Calculated properties

compound  space group  case  method  remark  result
Sc3ZnS  Pm-3m, cubic  -  PBEsol  -  cell volume per atom 21.2 Å³/atom
wurtz-stannite Ag2CdGeS4  -  Cr_Ge  HSE06  -  trap level E_t − E_v (0/1-) 1.13 eV; trap depth E_c − E_t (0/1-) 0.63 eV
Cs2Cr2USe6  C2/m, monoclinic  at 600 K  r2SCAN+rVV10  -  percentage ratio of third-order to harmonic forces under classical thermal sampling 27; % of heat-carrying phonon scattering from 4ph processes 14; percentage of κ_lat carried by phonon coherences 19
alpha-Al2O3  R-3c  F on O's site next to Hf on Al's site  PBE0  some electrons of F_O–Hf_Al(-3) may be the host's own; some electrons of F_O–Hf_Al(-4) may be the host's own  trap level E_t − E_v (3-/4-) 8.32 eV
Y16Mg3Pd4Al  R3m, rhombohedral  -  r2SCAN  -  shortest Y–Pd distance 2.86 Å; nearest-neighbour spacing d(Mg–Mg) 3.07 Å; shortest Mg–Al distance 3.11 Å; shortest Y–Al distance 3.24 Å; shortest Y–Mg distance 3.36 Å
P63/mmc K3Bi(10-10) on Ibam SiSe2(110)  -  -  r2SCAN+rVV10 with HSE06 band edges  -  hole barrier from K3Bi into SiSe2 2.39 eV
zinc-blende GaAs  -  Co_i  DD-RSH-CAM  further charges may be stable  trap level E_t − E_v (2+/1+) 0.42 eV; trap depth E_c − E_t (2+/1+) 1.11 eV
La2Pt8As  Amm2  -  PBEsol with the coupling to phonons  -  Sommerfeld coefficient 13.29 mJ/(mol K²)